crystal & symmetry & system & theory & remark & result & expt. \\
\hline
ZrNbC2 & P4/nmm & - & r2SCAN, harmonic & - & upper bound over lower bound of the lowest forbidden phonon frequency range (DFT-r2SCAN, 1 if there is none) 1.33; r2SCAN zero-point vibrational energy 68.2 meV/atom; harmonic vibrational entropy at 298 K from r2SCAN 73.6 J/(mol K) & - \\
AlCdAsSe & R3m & - & r2SCAN+rVV10, harmonic, at constant volume & - & isochoric heat capacity at 298 K from r2SCAN harmonic lattice dynamics 93.6 J/(mol K) & - \\
amorphous (Al$_2$O$_3$)$_{0.481}$(TiO$_2$)$_{0.281}$(SrO)$_{0.237}$ & - & - & r2SCAN+rVV10 & a learned potential made the glass & S$_{vib}$ at T = 300 K 1.94 k_B per atom; zero point energy E$_{ZP}$ 82.4 meV/atom & - \\
AlBiO$_3$ & Pmc2$_1$ & - & r²SCAN & - & molar heat capacity at constant volume at 50 K 17.0 J/(mol K); molar heat capacity at constant volume at 100 K 37.5 J/(mol K); molar heat capacity at constant volume at 200 K 73.0 J/(mol K); molar heat capacity at constant volume at 298 K 94.0 J/(mol K); molar heat capacity at constant volume at 600 K 115.0 J/(mol K); molar heat capacity at constant volume at 1000 K 121.0 J/(mol K) & - \\
Rh$_3$Sc$_3$GeAs$_2$ & P$\bar{6}$2m & - & r²SCAN & - & formation energy relative to the convex hull 0.0 meV/atom; cohesive energy (E$_{coh}$) 5.44 eV per atom; N(E$_F$) 0.55 per eV per atom; unrenormalised electronic heat capacity coefficient 11.70 mJ/(mol K²); ρ 7.53 g/cm3 & - \\
amorphous C$_{55}$B$_{40}$H$_5$ (ρ = 2.449 g/cm³) & - & - & r2SCAN+rVV10 & a learned potential made the glass & S$_{vib}$ at T = 300 K 0.734 k_B per atom; zero point energy E$_{ZP}$ 151 meV/atom & - \\
NaMn(SCN)3·3H2O & P-3 & - & r2SCAN+rVV10 & - & molar heat capacity at constant volume at 50 K 80 J/(mol K); molar heat capacity at constant volume at 100 K 172 J/(mol K); molar heat capacity at constant volume at 200 K 274 J/(mol K); molar heat capacity at constant volume at 298 K 324 J/(mol K); molar heat capacity at constant volume at 600 K 388 J/(mol K); molar heat capacity at constant volume at 1000 K 426 J/(mol K) & - \\
AlCoCuSe$_4$ & P4$_1$22 & - & r²SCAN & - & formation energy relative to the convex hull 36 meV/atom; cohesive energy (E$_{coh}$) 3.73 eV per atom; N(E$_F$) 0.56 per eV per atom; unrenormalised electronic heat capacity coefficient 9.17 mJ/(mol K²); ρ 5.81 g/cm3 & - \\
Pd3In with Sb on 3 of 6 In sites & - & - & r²SCAN & - & volumetric change from elements to compound -12.6 %; formation enthalpy -0.450 eV/atom; reaction energy for formation from competing phases 0.023 eV/atom & - \\
CeTaN2S & P4mm & - & r²SCAN & - & formation energy relative to the convex hull 77 meV/atom; cohesive energy (E$_{coh}$) 6.57 eV per atom; N(E$_F$) 0.41 per eV per atom; unrenormalised electronic heat capacity coefficient 4.85 mJ/(mol K²); ρ 7.16 g/cm3; formation enthalpy with spin-orbit coupling -1.678 eV per atom & - \\
Zn$_2$Ba & C2/m & - & r²SCAN & - & formation energy relative to the convex hull 41 meV/atom; cohesive energy (E$_{coh}$) 1.85 eV per atom; N(E$_F$) 0.47 per eV per atom; unrenormalised electronic heat capacity coefficient 3.30 mJ/(mol K²); ρ 5.24 g/cm3 & - \\
TaAs & I41md & - & GGA-PBEsol & - & lowest optical phonon frequency at Γ (imaginary shown as negative) 125.2 1/cm; average linear CTE at 300 K 6.009 ppm/K; thermodynamic Grüneisen parameter γ$_{th}$ at 300 K 1.515; constant-pressure heat capacity at 300 K 46.70 J/(mol K); S at 298.15 K 60.22 J/(mol K) & - \\
In$_2$VTi$_3$C$_2$ & P3m1 & - & r²SCAN & - & formation energy relative to the convex hull 2 meV/atom; cohesive energy (E$_{coh}$) 5.55 eV per atom; N(E$_F$) 0.31 per eV per atom; unrenormalised electronic heat capacity coefficient 5.84 mJ/(mol K²); ρ 6.38 g/cm3 & - \\
La2NiAl6Si4 & R-3m & - & r²SCAN & - & formation energy relative to the convex hull 0.0 meV/atom; cohesive energy (E$_{coh}$) 4.54 eV per atom; N(E$_F$) 0.22 per eV per atom; unrenormalised electronic heat capacity coefficient 6.9 mJ/(mol K²); ρ 3.88 g/cm3 & - \\
In$_3$ZnHf$_5$ & P6$_3$/mcm & - & r²SCAN & - & formation energy relative to the convex hull 4 meV/atom; cohesive energy (E$_{coh}$) 4.74 eV per atom; N(E$_F$) 0.60 per eV per atom; unrenormalised electronic heat capacity coefficient 12.78 mJ/(mol K²); ρ 11.52 g/cm3; formation enthalpy with spin-orbit coupling -0.244 eV per atom & - \\
CrMo$_4$W$_3$ & P4/mmm & - & r²SCAN & - & formation energy relative to the convex hull 74 meV/atom; cohesive energy (E$_{coh}$) 6.17 eV per atom; N(E$_F$) 0.53 per eV per atom; unrenormalised electronic heat capacity coefficient 9.92 mJ/(mol K²); ρ 13.41 g/cm3; formation enthalpy with spin-orbit coupling 0.076 eV per atom & - \\
Cr$_2$TaB$_4$ & Immm & - & PBEsol+DMFT & - & Sommerfeld constant 19.215 mJ/(mol K²) & - \\
amorphous Ni$_{88}$P$_{12}$ (at.%) & - & - & r²SCAN & a learned potential made the glass; some cells are partly ordered & S$_{vib}$ at T = 300 K 3.57 k_B per atom; zero point energy E$_{ZP}$ 37.9 meV/atom & - \\
gallium monoarsenide (GaAs) & Cmc2$_1$ & - & PET-OMAD-S (machine-learned potential) & - & average linear CTE at 300 K 3.874 ppm/K; thermodynamic Grüneisen parameter γ$_{th}$ at 300 K 0.435; constant-pressure heat capacity at 300 K 46.76 J/(mol K); S at 298.15 K 68.24 J/(mol K) & GaAs (F-43m): linear thermal expansion coefficient 5.7 10⁻⁶/K (293 to 473 K), Grüneisen parameter 0.75 (high-temperature value, thermal expansion), standard entropy 15.34 cal/(mol K) (single crystal, 298 K); GaAs (zincblende, F-43m): heat capacity 50.6 J/(mol K) (300 K) \\
Hf$_3$O$_3$N$_2$ & Cmcm & - & r²SCAN & - & phonon contribution to the entropy (T = 50 K) 11.2 J/(mol K); phonon contribution to the entropy (T = 100 K) 41.6 J/(mol K); phonon contribution to the entropy (T = 200 K) 104.8 J/(mol K); phonon contribution to the entropy (T = 298 K) 159.2 J/(mol K); phonon contribution to the entropy (T = 600 K) 277.6 J/(mol K); phonon contribution to the entropy (T = 1000 K) 373.6 J/(mol K) & - \\
Ga$_3$Pd$_2$Ba$_2$ & C2/m & - & r²SCAN & - & formation energy relative to the convex hull 51 meV/atom; cohesive energy (E$_{coh}$) 3.61 eV per atom; N(E$_F$) 0.50 per eV per atom; unrenormalised electronic heat capacity coefficient 8.19 mJ/(mol K²); ρ 6.91 g/cm3 & - \\
Fe3CuAl4 & I4/mmm & double counting: fixed, bands: r2scan, kelvin: 600 & r2SCAN+DMFT at 600 K with a fixed double counting & - & DMFT magnetic-ion character of the band-edge states (lesser of the two edge values, 0 if there is no gap or a broad band defines it) 0.00 %; electronic heat capacity coefficient by DMFT 20.8 mJ/(mol K²) & - \\
LiMgPdSn-type CoFeMnSi & - & - & r²SCAN & - & phonon contribution to the entropy (T = 50 K) 2.0 J/(mol K); phonon contribution to the entropy (T = 100 K) 15.6 J/(mol K); phonon contribution to the entropy (T = 200 K) 54.8 J/(mol K); phonon contribution to the entropy (T = 298 K) 87.2 J/(mol K); phonon contribution to the entropy (T = 600 K) 152.0 J/(mol K); phonon contribution to the entropy (T = 1000 K) 201.6 J/(mol K) & - \\
Zn$_3$Pd$_6$Sc & P2$_1$/m & - & r²SCAN & - & formation energy relative to the convex hull 45 meV/atom; cohesive energy (E$_{coh}$) 3.96 eV per atom; N(E$_F$) 0.26 per eV per atom; unrenormalised electronic heat capacity coefficient 6.2 mJ/(mol K²); ρ 9.87 g/cm3 & - \\